DFT results

Within PBEsol, RbLiTeBr₆ (P312, no. 149) is found to have an effective mass of electrons of 1.57 m₀. Within r²SCAN+rVV10, Cs2NpBr4F2 (C2/m) is found to have an effective mass of electrons of 10.00 m₀. Within rVV10, C₂H₁₂Ga₂N₂ (P2₁/c, no. 14) is found to have an effective mass of electrons of 1.01 m₀. Cs₂LiAsBr₆ (Fm3̄m, no. 225) was studied in r²SCAN+rVV10, where its effective mass of electrons equals 0.49 m₀. lithium strontium hexafluoroaluminate (LiSAF) was studied in r2SCAN, where its effective mass of electrons equals 0.59 m₀. Within LDA, RbGeP (R3m, no. 160) is found to have an effective mass of electrons of 0.32 m₀. Within r2SCAN, Sr₅Co₂N₄ (P4/ncc, no. 130) is found to have an effective mass of electrons of 1.60 m₀. Within r2SCAN, Sr4Al6O12Te (I-43m) is found to have an effective mass of electrons of 0.39 m₀. Within r²SCAN+rVV10, C₈H₇F₃O (P2₁2₁2₁, no. 19) is found to have an effective mass of electrons of 2.80 m₀. Within PBEsol, Rb₂CaMgSb₂ (P4̄m2, no. 115) is found to have an effective mass of electrons of 0.16 m₀. Within r²SCAN+U+rVV10, K₂CdFeCl₆ (P1̄, no. 2) is found to have an effective mass of electrons of 0.96 m₀. Within LDA, CsRb3S2 (P-4m2) is found to have an effective mass of electrons of 0.32 m₀. Within r2SCAN, Sc₂TiO₅ (Cmcm, no. 63) is found to have an effective mass of electrons of 4.20 m₀. Within r²SCAN+U, Rb₂NiF₆ (rubidium hexafluoronickelate(IV)) (Fm3̄m, no. 225) is found to have an effective mass of electrons of 5.20 m₀. Within r2SCAN, LaMg₃P₃ (R3̄, no. 148) is found to have an effective mass of electrons of 0.61 m₀. Within r2SCAN, rutile tin(IV) oxide (P4₂/mnm, no. 136) is found to have an effective mass of electrons of 0.22 m₀. In the lab, SnO2 (P42/mnm) shows an electron mass of 0.3 m_e (density-of-states). Within r2SCAN, SnCd₆Se₅Te₂ (R3m, no. 160) is found to have an effective mass of electrons of 0.12 m₀. Within PBEsol, scheelite lutetium vanadate (under biaxial strain of +1.6% in the (001) plane) is found to have an effective mass of electrons of 2.10 m₀. NaNb₂WO₈ (P1̄, no. 2) was studied in r²SCAN+U, where its effective mass of electrons equals 1.00 m₀. Within HSE06+D3, C₈H₁₀ (P2₁/c, no. 14) (pressurized to 4 GPa) is found to have an effective mass of electrons of 1.56 m₀. Ca₂W₃O₈ (Cm, no. 8) was studied in r²SCAN+U, where its effective mass of electrons equals 4.80 m₀. Within r²SCAN+U+rVV10, β-titanous chloride is found to have an effective mass of electrons of 9.00 m₀. Within PBEsol, TlAg2BiCl6 (R-3) is found to have an effective mass of electrons of 0.60 m₀. Within r²SCAN+rVV10, AgSnSbTe₃ (P2₁/m, no. 11) is found to have an effective mass of electrons of 0.28 m₀. Within r²SCAN+U, LaMgCrSnO₆ (Pc, no. 7) is found to have an effective mass of electrons of 1.50 m₀. Within r2SCAN, Nd₄Zr₃TiO₁₄ (R3̄m, no. 166) is found to have an effective mass of electrons of 3.30 m₀. MgAl₄As₄Se (R3m, no. 160) was studied in r2SCAN, where its effective mass of electrons equals 0.34 m₀. Within r²SCAN+rVV10, ZrGeF₆ (P2/c, no. 13) is found to have an effective mass of electrons of 6.70 m₀. Within HSE06, SbGaS₂Se (Cm, no. 8) is found to have an effective mass of electrons of 0.45 m₀. Within r2SCAN, DyTm₂N₃ (P3̄m1, no. 164) is found to have an effective mass of electrons of 0.20 m₀. Within rev-vdW-DF2, CdSe (R-3m) is found to have an effective mass of electrons of 0.11 m₀. As measured, CdSe (P63mc) has an electron mass of 0.13 m_e (at Γ). ZrAs₈O₁₈ (C2/c, no. 15) was studied in r2SCAN, where its effective mass of electrons equals 1.90 m₀.